HSE06 predicts that SrRu2O6 [P-31m] (remark: without scattering by spins) has a lattice contribution to the a-axis thermal conductivity at 300 K (HSE06 + BTE) of 9.82 W m⁻¹ K⁻¹, a κ_L along b at 300 K (BTE, HSE06) of 9.82 W m⁻¹ K⁻¹, a lattice thermal conductivity along the c axis at 300 K (BTE, HSE06) of 4.10 W m⁻¹ K⁻¹, a mean phonon thermal conductivity κ_ph at 300 K for isotopically pure material (Boltzmann transport, HSE06) of 8.02 W m⁻¹ K⁻¹ and a lattice thermal conductivity along the most conductive direction at 300 K from the Boltzmann transport equation with HSE06 of 9.82 W m⁻¹ K⁻¹. HSE06 gives Sr₂Hf₇O₁₆ [R3̄] a lattice contribution to the a-axis thermal conductivity at 300 K (HSE06 + BTE) of 5.34 W m⁻¹ K⁻¹, a κ_L along b at 300 K (BTE, HSE06) of 5.34 W m⁻¹ K⁻¹, a lattice thermal conductivity along the c axis at 300 K (BTE, HSE06) of 6.29 W m⁻¹ K⁻¹, a MFP below which phonons contribute 50% of κ_lat at 300 K (HSE06, BTE) of 41.0 nm, a mean phonon thermal conductivity κ_ph at 300 K for isotopically pure material (Boltzmann transport, HSE06) of 5.66 W m⁻¹ K⁻¹ and a HSE06-BTE ratio of four-phonon to total scattering for heat-conducting modes at T = 300 K of 4.5 %. HSE06 gives Mg₄CdS₅ [R3m] a lattice contribution to the a-axis thermal conductivity at 300 K (HSE06 + BTE) of 19.14 W m⁻¹ K⁻¹, a κ_L along b at 300 K (BTE, HSE06) of 19.14 W m⁻¹ K⁻¹, a lattice thermal conductivity along the c axis at 300 K (BTE, HSE06) of 5.41 W m⁻¹ K⁻¹, a MFP below which phonons contribute 50% of κ_lat at 300 K (HSE06, BTE) of 43.2 nm, a mean phonon thermal conductivity κ_ph at 300 K for isotopically pure material (Boltzmann transport, HSE06) of 15.25 W m⁻¹ K⁻¹ and a 4ph share of heat-carrying phonon scattering at T = 300 K in HSE06 of 11.8 %.